{"formula": "glassy Ta0.58Ti0.35Nb0.07O2.32", "xc": "r²SCAN+rVV10", "remark": "a learned potential made the glass", "mass density (ρ) [g/cm³]": 6.410, "E [GPa]": 99.529, "average cation CN": 5.603, "average bond distance [Å]": 1.950, "formation energy per atom [eV per atom]": -3.098}
{"formula": "Si3C2S2", "sg": "P-4m2, No. 115", "xc": "r²SCAN+D4", "calculated density [g/cm³]": 2.83, "ΔE vs. competing phases [meV atom⁻¹]": 83}
{"formula": "Bi2GeTe4", "sg": "R-3m, No. 166", "xc": "r²SCAN+rVV10", "calculated density [g/cm³]": 7.31, "ΔE vs. competing phases [meV atom⁻¹]": 22, "E_coh per atom [eV per atom]": 2.93, "measured": "density 7.54 g/cm³ (hexagonal)"}
{"formula": "melt-quenched amorphous Zr0.76Fe0.24", "xc": "r²SCAN", "remark": "a learned potential made the glass", "mass density (ρ) [g/cm³]": 6.77}
{"formula": "Tl4NpO5", "sg": "I4/m, No. 87", "xc": "r²SCAN+rVV10", "calculated density [g/cm³]": 10.05, "ΔE vs. competing phases [meV atom⁻¹]": -40, "E_coh per atom [eV per atom]": 4.60}
{"formula": "MnFeGa2", "sg": "P4/mmm, No. 123", "xc": "r²SCAN", "calculated density [g/cm³]": 7.74, "ΔE vs. competing phases [meV atom⁻¹]": -2, "E_coh per atom [eV per atom]": 3.58, "total density of states (TDOS) at EF [per eV per atom]": 0.44}
{"formula": "La4Bi2O", "sg": "I4mm", "case": "no spin", "xc": "r²SCAN+rVV10", "calculated density [g/cm³]": 7.92, "E_coh per atom [eV per atom]": 5.17, "total density of states (TDOS) at EF [per eV per atom]": 1.317}
{"formula": "CdZnTe2", "sg": "P3m1, No. 156", "xc": "r²SCAN", "calculated density [g/cm³]": 5.644, "mean distance to the closest neighbouring atom [Å]": 2.701, "length of lattice vector a [Å]": 4.461, "c [Å]": 7.393, "average distance from the Cd site to its 4 nearest neighbors [Å]": 2.806}
{"formula": "Os2Ir3Ga2Al7", "sg": "P-4n2, No. 118", "xc": "r²SCAN", "calculated density [g/cm³]": 10.48, "ΔE vs. competing phases [meV atom⁻¹]": 84, "E_coh per atom [eV per atom]": 5.54, "total density of states (TDOS) at EF [per eV per atom]": 0.03}
{"formula": "K2Ba2AsP", "sg": "P-4m2, No. 115", "xc": "r²SCAN", "calculated density [g/cm³]": 3.309, "mean distance to the closest neighbouring atom [Å]": 3.329, "average nearest-neighbor distance around P (CN = 8) [Å]": 3.328, "average nearest-neighbor distance around As (CN = 8) [Å]": 3.359}
{"formula": "Zn9Ge8Ta2O30", "sg": "R-3, No. 148", "xc": "r²SCAN", "calculated density [g/cm³]": 6.69, "ΔE vs. competing phases [meV atom⁻¹]": 44, "E_coh per atom [eV per atom]": 4.88}
{"formula": "amorphous As13Te87", "xc": "r²SCAN+rVV10", "mass density (ρ) [g/cm³]": 5.670, "E [GPa]": 19.099, "mean number of nearest neighbours": 2.399, "average bond distance [Å]": 2.798, "formation energy per atom [eV per atom]": 0.127}
{"formula": "Cs2SrSn2S4", "sg": "C2/m", "xc": "HSE06", "calculated density [g/cm³]": 4.036, "mean distance to the closest neighbouring atom [Å]": 2.793, "length of lattice vector a [Å]": 18.16, "unit cell dimension b [Å]": 4.159, "c [Å]": 8.820, "angle between the a and c axes of the conventional cell [degrees]": 117.3}
{"formula": "CaAlBS4", "sg": "Ama2, No. 40", "xc": "r²SCAN", "calculated density [g/cm³]": 2.46, "ΔE vs. competing phases [meV atom⁻¹]": 33, "E_coh per atom [eV per atom]": 4.70}
{"formula": "BaLaRhPd", "sg": "Pmmn, No. 59", "xc": "r²SCAN+rVV10", "calculated density [g/cm³]": 7.59, "E_coh per atom [eV per atom]": 4.80, "total density of states (TDOS) at EF [per eV per atom]": 0.235}
{"formula": "Ti3MoC4", "sg": "I4/mmm, No. 139", "xc": "r²SCAN", "calculated density [g/cm³]": 5.91, "ΔE vs. competing phases [meV atom⁻¹]": 42, "E_coh per atom [eV per atom]": 7.04, "total density of states (TDOS) at EF [per eV per atom]": 0.28}
{"formula": "Rb2SnClBr5", "sg": "I4mm, No. 107", "xc": "HSE06", "calculated density [g/cm³]": 3.806, "mean distance to the closest neighbouring atom [Å]": 2.842, "length of lattice vector a [Å]": 7.667, "c [Å]": 10.76, "average distance from the Sn site to its 6 nearest neighbors [Å]": 2.584}
{"formula": "glassy Zn0.4Ta0.31Ti0.29O1.75", "xc": "r²SCAN+rVV10", "remark": "a learned potential made the glass", "mass density (ρ) [g/cm³]": 6.097, "E [GPa]": 92.704, "average cation CN": 5.138, "average bond distance [Å]": 1.964, "formation energy per atom [eV per atom]": -2.689}
{"formula": "amorphous Ge20S53.6Se26.4", "xc": "a learned potential", "mass density (ρ) [g/cm³]": 2.846, "total atomic number density [atoms/nm³]": 32.605, "mean number of nearest neighbours per atom": 2.406}
{"formula": "Ti4AuAl3", "sg": "P4/mmm", "xc": "r²SCAN", "calculated density [g/cm³]": 6.024, "mean distance to the closest neighbouring atom [Å]": 2.819, "length of lattice vector a [Å]": 2.828, "c [Å]": 16.17, "average distance from the Al site to its 12 nearest neighbors [Å]": 2.831}
{"formula": "Ba2ZnPAs", "sg": "P21/m, No. 11", "xc": "PBEsol", "calculated density [g/cm³]": 4.889, "mean distance to the closest neighbouring atom [Å]": 2.634, "length of lattice vector a [Å]": 7.554, "unit cell dimension b [Å]": 4.352, "c [Å]": 9.596, "angle between the a and c axes of the conventional cell [degrees]": 106.2}
{"formula": "RuInAs2", "sg": "P3m1, No. 156", "xc": "r²SCAN+rVV10", "calculated density [g/cm³]": 7.81, "ΔE vs. competing phases [meV atom⁻¹]": 379, "E_coh per atom [eV per atom]": 3.88, "total density of states (TDOS) at EF [per eV per atom]": 0.59}
{"formula": "cubic perovskite BaMoO3", "xc": "PBEsol", "calculated density [g/cm³]": 7.25, "ΔE vs. competing phases [meV atom⁻¹]": -40, "total density of states (TDOS) at EF [per eV per atom]": 0.36, "measured": "density 7.079 g/cm³ (perovskite type, X-ray cell volume)"}
{"formula": "glassy Hf0.18Ti0.07Te0.75O2", "xc": "r²SCAN+rVV10", "remark": "a learned potential made the glass", "mass density (ρ) [g/cm³]": 5.893, "E [GPa]": 56.869, "average cation CN": 4.525, "average bond distance [Å]": 1.989, "formation energy per atom [eV per atom]": -1.725}